First-principles data

formula & space group & theory & wavenumber ν̃ of the most intense IR line [cm⁻¹] & highest infrared intensity among the vibrational modes [km/mol] & total infrared intensity [km/mol] & frequency of the highest polar LO mode [cm⁻¹] \\
\hline
InAsO$_{4}$·H$_{2}$O & #2 & DFT (r2SCAN) & 3385 & 2088 & 7446 & 3435 \\
Rb$_{3}$(CO$_{3}$)F & #167 & DFT (r2SCAN) & 1373 & 2558 & 3301 & 1439 \\